Computed values

Crystal & Symmetry & Functional & Remark & Result \\
\hline
Sc₁₆CrAl₄₇ & I4/mmm, no. 139 & DFT-r2SCAN & the magnetic order is undecided & net magnetic moment 4.21 μB/formula unit \\
LaCrS3 & Cmcm & DFT-r2SCAN & - & magnetic moment 3.0 μB per formula unit \\
VZrS₃Se & Cm, no. 8 & optPBE-vdW & another spin order may be lower & total magnetic moment 1.01 μB per formula unit \\
Au2RuO5 & Pbam & DFT-r2SCAN & - & total spin moment per formula unit 0.00 μB \\
KBaBi & P4/nmm, no. 129 & DFT-r2SCAN & - & magnetic moment 0.00 μB/formula unit \\
Ba₂CaHg & P4/mmm, no. 123 & DFT-r2SCAN & - & total magnetic moment per formula unit 0.00 μB \\
PtGeTe & Pca2₁, no. 29 & r2SCAN+rVV10 & - & total spin moment per formula unit 0.00 μB \\
KNaCe2S4 & Imma & r2SCAN+rVV10 & - & net magnetic moment 2.0 μB/formula unit \\
EuSn₃ & Pm3̄m, no. 221 & DFT-PBE & - & magnetic moment 0.00 μB/formula unit \\
PtCo₃Rh₂Al₆ & Amm2, no. 38 & DFT-HSE06 & doubtful; another spin order may be lower & net moment per formula unit 3.26 μB \\
Pt₃AuB & P6̄2m, no. 189 & DFT-r2SCAN & - & net moment 0.00 μB/formula unit \\
Co₅Pd₃ & P3m1, no. 156 & HISS & doubtful: the run may have ended in a false, metastable or unconverged electronic or spin state; another spin order may be lower & net magnetic moment 10.34 μB per formula unit \\